Computed values

HSE06 predicts that the (1 0 0) surface of cubic Cs2AgSbCl6 (outermost layer half a layer of Cs2Cl2, subsurface AgSbCl4, from the bulk band edges) has a surface ionization energy of 4.4 eV.
r2SCAN+rVV10 with HSE06 band edges predicts that the hexagonal NbSi2(0001)/rhombohedral KNdS2(0001) interface (remark: this method failed a lab check: a barrier's change between two metals on one substrate; 4f levels left out) has an electron barrier of 2.77 eV and a hole barrier of 0.30 eV.
r2SCAN+rVV10 gives CdSnGeBr6 in P-31c a calculated band gap of 2.0 eV.
HSE06 gives Ag2ZnSiSe4 in I-4 an electronic permittivity of 6.46, a refractive index of 2.54, a birefringence of 0.055, a reflectance below the gap of 0.190 and an electronic polarisability of 29.7 Å³ per formula unit.
PBEsol predicts that MnCo2Pb in Fm-3m (+1.5% uniaxial strain along [001]) has a net moment of 1.3 μB/atom.
PBEsol predicts that Fr2K3I2Br3 in #12 has an energy of formation of -1.7 eV/atom.
r2SCAN predicts that CaMnCoC2 in #119 has a mean Bader basin volume (Ca) of 13.0 Å³, a mean Bader basin volume (Mn) of 9.4 Å³, a mean Bader basin volume (Co) of 10.3 Å³ and a mean Bader basin volume (C) of 13.6 Å³.
r2SCAN+U predicts that a disordered solid solution of GdGa0.375Ti0.625O3 in #62 has a mean nearest neighbour distances (Ti–O) of 2.05 Å and a mean nearest neighbour distances (Ga–O) of 2.00 Å.
r2SCAN+rVV10 gives MgCdSn2As4 in #82 a share of the equilibrium shape on {001} of 1.3 %.
r2SCAN predicts that Ca3Ag4Si2 in #12 has a volume of 23 Å³/atom.
r2SCAN with HSE06 band edges gives Cl on O's site in Bi12TiO20 in I23 (site 8c at 0.19 0.19 0.19, in the growth that favours it most) a formation energy with Fermi level in mid gap of 0.98 eV.
r2SCAN gives Ti6Al2C in #164 a shear modulus of 76 GPa and a Young's modulus of 191 GPa.
r2SCAN gives VFe3Ni12 in #123 a nearest neighbours (Fe–Ni) of 2.47 Å, a nearest neighbours (Ni–Ni) of 2.48 Å and a nearest neighbours (V–Ni) of 2.48 Å.
r2SCAN+U predicts that Mg5CoO6 in #12 (at 600 kelvin) has a lattice thermal conductivity of 11 W/(m K), an isotopically pure lattice thermal conductivity of 11 W/(m K), a lattice thermal conductivity in 100 nm grains of 7.7 W/(m K), a lattice thermal diffusivity of 2.7 mm²/s, an isochoric heat capacity of 4.10 MJ/(m³ K) and a heat capacity weighted anharmonic linewidth percent of frequency of 2.4.
r2SCAN+rVV10 predicts that Rb3Ce2ScS6 in C2/m has a nearest neighbours (Sc–S) of 2.66 Å, a nearest neighbours (Ce–S) of 2.86 Å and a nearest neighbours (Rb–S) of 3.27 Å.
r2SCAN+D3(BJ) predicts that SrGaAlSe4 in #125 has a lowest optical phonon at the zone centre (negative if imaginary) of 50.25 cm⁻¹, a mean electronic relative permittivity of 5.476, a long-wavelength refractive index (mean over directions) of 2.340 and a birefringence (extraordinary less ordinary index) of 0.247.
PBEsol predicts that SnGe2C in #160 has a lowest optical phonon at the zone centre (negative if imaginary) of 71.70 cm⁻¹.
r2SCAN+U predicts that GaCrF6 in #148 has an elastic constant (C11) of 91.1 GPa, an elastic constant (C12) of -17.8 GPa, an elastic constant (C13) of 39.0 GPa, an elastic constant (C33) of 138 GPa, an elastic constant (C44) of 73.6 GPa and an elastic constant (C14) of -32.9 GPa.
r2SCAN predicts that LaMg2In2 in #129 has a reflectance (450 nm) of 56 %, a reflectance (550 nm) of 57 %, a reflectance (633 nm) of 57 % and a reflectance (650 nm) of 57 %.
r2SCAN predicts that Pm2(CN2)S2 in #12 has an energy of formation of -1.6 eV/atom.
In the lab, Ag8GeS6 (Pna21) shows a band gap of 1.39 eV (single crystal, photocurrent quantum yield spectra). r2SCAN0 predicts that Ag8GeS6 in #33 has a calculated band gap of 2.5 eV.
LDA gives pyrite-type PbO2 in #205 a lowest optical phonon at the zone centre (negative if imaginary) of -43.21 cm⁻¹.
r2SCAN gives ordered Ba0.5Sr1.5Sn in #26 a static permittivity of 26.
r2SCAN gives CaCuO2 in #123 an electron density of states mass of 1.6 m_e, an effective density of conduction states at 300 K of 5.1e+19 per cm³, a distance to the next conduction band of its spin of 4.28 eV, a hole mass of 0.45 m_e, a hole density of states mass of 3.9 m_e and an effective density of valence states at 300 K of 2e+20 per cm³.
HSE06 gives TaCu2Al in #194 (remark: doubtful: it includes the strain energy of another functional's geometry) an energy of formation of 0.0 eV/atom.
Experiment gives UO3 (Pm-3m) a density of 6.7 g/cm³ (δ, cubic). r2SCAN predicts that delta-UO3 has a shear modulus of 65.9 GPa, a Young's modulus of 174 GPa, a Poisson ratio of 0.32, a density of 6.69 g/cm³, a hydrostatic bulk modulus of 162 GPa and a universal anisotropy index of 6.2.
r2SCAN predicts that B4C in #8 has a powder d of 1.36 pm/V, a largest d with pump and harmonic polarised alike of 2.67 pm/V and a Miller ratio of 0.007 pm/V.
r2SCAN+U predicts that spinel ZnCr2O4 (at 600 kelvin) has a frequency below which heat is carried in 100 nm grains (50%) of 112 cm-1 and a frequency below which heat is carried in 100 nm grains (90%) of 274 cm-1.
HSEsol gives K5Pb3CuI12 in Pm a density of 3.93 g/cm³ and an energy above competing phases of 21 meV/atom.
Experimentally, BaBiO3 (C2/m) has a bulk modulus of 157 GPa (high-pressure X-ray diffraction). r2SCAN predicts that monoclinic BaBiO3 in #12 has a bulk modulus of 119 GPa.
r2SCAN+U predicts that SrAg3Ni4O12 in Im-3 (remark: metallic, and in good metals electrons carry most of the heat) has a bulk over shear modulus of 1.98, a longitudinal sound speed of 6.51 km/s, a transverse sound speed of 3.58 km/s, a mean sound speed of 3.99 km/s, a Debye temperature of 548 K and a minimum lattice thermal conductivity of 1.6 W/(m K).
r2SCAN+rVV10 predicts that Ba2ZnS3 in Pnma (at 300 K) has a median free path (heat carriers) of 34 nm, a median speed (heat carriers) of 2.2 km/s and a median lifetime (heat carriers) of 13 ps.